Calculated properties

r2SCAN predicts that Ag4AlF7 (C2/m) has a m$_{e}$* along b of 0.46 mₑ, an effective electron mass at 13° to the [10$\bar{1}$] direction of 0.56 mₑ and an electron effective mass along a direction 29° from the reciprocal axis c* of 0.58 mₑ. r2SCAN+U predicts that tetragonal ClFeMoO$_{4}$ (P4/nmm) has an electron effective mass in the ab plane of 3.1 mₑ and a conduction-band effective mass along c of 38 mₑ. r2SCAN gives monoclinic As$_{2}$O$_{8}$SrZn$_{2}$ (P2$_{1}$/c) a m$_{e}$* along b of 0.43 mₑ, an electron effective mass along [10$\bar{1}$] of 0.44 mₑ and an effective electron mass at 4° to the [101] direction of 0.45 mₑ. r2SCAN gives monoclinic BEuO$_{12}$S$_{3}$ (C2/c) an electron effective mass along a direction 2° from the reciprocal axis c* of 17 mₑ and a m$_{e}$* along b of 28 mₑ. r2SCAN predicts that monoclinic MgGeN$_{2}$ (magnesium germanium nitride) (Cm) has a m$_{e}$* along b of 0.20 mₑ, an effective electron mass at 16° to the [101] direction of 0.26 mₑ and an effective electron mass at 17° to the [10$\bar{1}$] direction of 0.29 mₑ. r2SCAN+rVV10 predicts that triclinic AsCl$_{11}$ (P$\bar{1}$) has an effective electron mass at 18° to the [01$\bar{1}$] direction of 1.4 mₑ, an effective electron mass at 11° to the [011] direction of 1.7 mₑ and an electron effective mass at 6° from the a axis of 3.8 mₑ. r2SCAN gives rhombohedral Ba$_{2}$BiLuO$_{6}$ (R$\bar{3}$) an electron effective mass in the ab plane of 0.39 mₑ and a conduction-band effective mass along c of 0.37 mₑ. r2SCAN gives trigonal As$_{2}$BiO$_{8}$Rb$_{3}$ (P$\bar{3}$m1) an electron effective mass in the ab plane of 0.33 mₑ and a conduction-band effective mass along c of 2.2 mₑ. r2SCAN+rVV10 predicts that triclinic C$_{10}$H$_{10}$O$_{4}$ (P$\bar{1}$) has an electron effective mass at 11° from the a axis of 4.2 mₑ, a conduction-band effective mass at 8° from the c axis of 28 mₑ and a m$_{e}$* at 14° from the (010) plane normal of 37 mₑ. r2SCAN+rVV10 predicts that orthorhombic PaPtRbS$_{3}$ (Cmcm) has an effective electron mass in the a direction of 3.9 mₑ and a conduction-band effective mass along c of 50 mₑ. r2SCAN+rVV10 predicts that triclinic C$_{11}$H$_{19}$N$_{3}$O$_{6}$ (P$\bar{1}$) has an effective electron mass at 7° to the [01$\bar{1}$] direction of 4.1 mₑ and an electron mass in a direction 8° away from the perpendicular to the b–c plane of 28 mₑ. r2SCAN gives orthorhombic C$_{6}$Cs$_{3}$N$_{6}$NaRe$_{6}$Se$_{8}$ (Pmn2$_{1}$) a m$_{e}$* along b of 2.2 mₑ, a conduction-band effective mass along c of 7.4 mₑ and an effective electron mass in the a direction of 12 mₑ. r2SCAN+U+rVV10 predicts that CsNiCoCl6 (P312) has an electron effective mass in the ab plane of 18 mₑ and a conduction-band effective mass along c of 28 mₑ. r2SCAN gives monoclinic Cu$_{3}$F$_{2}$O$_{2}$ (P2$_{1}$/c) an effective electron mass at 5° to the [101] direction of 5.2 mₑ, a m$_{e}$* along b of 8.7 mₑ and an effective electron mass at 2° to the [10$\bar{1}$] direction of 12 mₑ. r2SCAN predicts that tetragonal Au$_{2}$BaF$_{8}$ (I422) has an electron effective mass in the ab plane of 9.3 mₑ and a conduction-band effective mass along c of 3.4 mₑ. r2SCAN+rVV10 predicts that orthorhombic As$_{2}$BaSrZn (Cmc2$_{1}$) has an effective electron mass in the a direction of 0.19 mₑ, a conduction-band effective mass along c of 0.25 mₑ and a m$_{e}$* along b of 0.44 mₑ.